Calculated properties

β-Li3PO4, Cl_O defect, Wyck. 4b, frac. coords. 0.21 0.69 0.4 by r2SCAN with HSE06 band edges → (+/0) CTL above the VBM 5.27 eV, (+/0) CTL below the CBM 2.74 eV, (0/-) CTL above the VBM 5.36 eV, (0/-) CTL below the CBM 2.65 eV
Hf2Y2O5Se2 [No. 139], V_Y defect by r2SCAN with HSE06 band edges → (2-/3-) CTL above the VBM 0.88 eV, (2-/3-) CTL below the CBM 2.22 eV
wurtzite AlN [P63mc], interstitial W by hybrid DFT (HSE06) (remark: further charges may be stable) → (4+/3+) CTL above the VBM 1.13 eV, (4+/3+) CTL below the CBM 4.47 eV, (2+/+) CTL above the VBM 2.94 eV, (2+/+) CTL below the CBM 2.66 eV
beta-Li3BN2, Be_B defect by r2SCAN with HSE06 band edges → (0/-) CTL above the VBM 1.18 eV, (0/-) CTL below the CBM 3.53 eV
BiIrSe [P213], I on Se's site by DD-RSH-CAM (remark: further charges may be stable) → (+/0) CTL above the VBM 1.01 eV, (+/0) CTL below the CBM 0.00 eV
Ti4Ag2O9 [No. 12], Nb_Ti defect, Wyckoff site 4i, x = 0.39, y = 0, z = 0.14 by r2SCAN with HSE06 band edges (remark: further charges may be stable) → (+/0) CTL above the VBM 2.71 eV
sulvanite-type Cu3NbS4, Tm on Cu's site by hybrid DFT (HSE06) (remark: 4f levels left out) → (2+/+) CTL above the VBM 1.02 eV, (2+/+) CTL below the CBM 1.61 eV, (+/0) CTL above the VBM 1.88 eV, (+/0) CTL below the CBM 0.75 eV, (0/-) CTL above the VBM 2.25 eV, (0/-) CTL below the CBM 0.38 eV
InMg2CuS4 [No. 121], Zn_In defect by r2SCAN with HSE06 band edges (remark: further charges may be stable) → (0/-) CTL above the VBM 0.66 eV, (0/-) CTL below the CBM 1.74 eV
clinopyroxene MgGeO3 [No. 15], V_Mg defect, Wyckoff position 4e at (0, 0.73, 0.25) by r2SCAN with HSE06 band edges (remark: further charges may be stable) → (-/2-) CTL above the VBM 2.20 eV, (-/2-) CTL below the CBM 2.39 eV
rutile MgF2, H_i defect by hybrid DFT (HSE06) → (+/-) CTL above the VBM 6.76 eV, (+/-) CTL below the CBM 2.72 eV
Cd5OS4 [No. 119], N_O defect by r2SCAN with HSE06 band edges → (0/-) CTL above the VBM 1.58 eV, (0/-) CTL below the CBM 0.16 eV
SrO3 [No. 41], N_O defect, on the 4a site, fractional coordinates 0, 0, 0.47 by hybrid DFT (HSE06) → (+/0) CTL above the VBM 1.29 eV, (+/0) CTL below the CBM 3.19 eV, (0/-) CTL above the VBM 3.25 eV, (0/-) CTL below the CBM 1.23 eV
SnHfO4 [No. 65], F_O defect, Wyckoff position 4h (0.2, 0, 0.5) by hybrid DFT (HSE06) (remark: further charges may be stable) → (+/0) CTL above the VBM 4.10 eV, (+/0) CTL below the CBM 0.02 eV
δ-GeS2 [No. 142], V_S defect, crystallographic site 16d, x/a = 0, y/b = 0.25, z/c = 0.01 by DD-RSH-CAM (remark: further charges may be stable) → (2+/0) CTL above the VBM 1.12 eV, (2+/0) CTL below the CBM 3.00 eV, (0/-) CTL above the VBM 3.19 eV, (0/-) CTL below the CBM 0.93 eV, (-/2-) CTL above the VBM 3.64 eV, (-/2-) CTL below the CBM 0.48 eV
Cu2MgSnSe4 [I-4], Cu vacancy, site 2c at 0 0.5 0.25 by hybrid DFT (HSE06) → (0/-) CTL above the VBM 0.05 eV, (0/-) CTL below the CBM 0.92 eV
La2O2Se [P-3m1], Tm on La's site by hybrid DFT (HSE06) (remark: further charges may be stable; 4f levels left out) → (0/-) CTL above the VBM 3.21 eV, (0/-) CTL below the CBM 0.17 eV
AlMgLa3S7 [No. 173], Zr_La defect by r2SCAN with HSE06 band edges → (+/0) CTL above the VBM 2.26 eV, (+/0) CTL below the CBM 1.11 eV, (0/-) CTL above the VBM 3.00 eV, (0/-) CTL below the CBM 0.37 eV
rhombohedral DyOF, V_O defect by hybrid DFT (HSE06) (remark: further charges may be stable; 4f levels left out) → (2+/+) CTL above the VBM 4.37 eV, (2+/+) CTL below the CBM 2.29 eV, (+/0) CTL above the VBM 4.74 eV, (+/0) CTL below the CBM 1.93 eV, (0/-) CTL above the VBM 5.98 eV, (0/-) CTL below the CBM 0.68 eV
2H-MoS2 [P63/mmc], F on S's site by r2SCAN+rVV10 with HSE06 band edges (remark: The perfect crystal gains by a distortion that a defect or a carrier set off in another calculation, so it is probably unstable at 0 K, and these numbers are for the undistorted form) → (+/0) CTL above the VBM 0.71 eV, (+/0) CTL below the CBM 0.73 eV, (0/-) CTL above the VBM 1.34 eV, (0/-) CTL below the CBM 0.09 eV
WCa3O6 [No. 148], La_Ca defect by r2SCAN with HSE06 band edges (remark: further charges may be stable) → (+/0) CTL above the VBM 3.75 eV, (+/0) CTL below the CBM 1.12 eV
vacancy-ordered layered perovskite Bi2Cs3Br9, H_i defect by r2SCAN+rVV10 with HSE06 band edges (remark: further charges may be stable) → (+/-) CTL above the VBM 1.79 eV, (+/-) CTL below the CBM 1.34 eV
InCdAgSe3 [No. 8], F_Se defect, on the 2a site, fractional coordinates 0.5, 0, 0.25 by r2SCAN+rVV10 with HSE06 band edges → (+/0) CTL above the VBM 0.73 eV, (+/0) CTL below the CBM 0.01 eV
In2Cu2SeS3 [No. 5], F_S defect, 4c position, (x, y, z) = (0.25, 0.74, 0.72) by hybrid DFT (HSE06) (remark: further charges may be stable) → (+/-) CTL above the VBM 1.04 eV, (+/-) CTL below the CBM 0.04 eV
In4Sc2O9 [No. 165], Cl_O defect, at (x, y, z) = (0.04, 0.36, 0.92), Wyckoff 12g by r2SCAN with HSE06 band edges (remark: further charges may be stable) → (+/0) CTL above the VBM 3.99 eV, (+/0) CTL below the CBM 0.02 eV